- La$_{3}$GdO [Pm$\bar{3}$m]: r2SCAN linear response θ$_{CW}$ (linear response) -111 K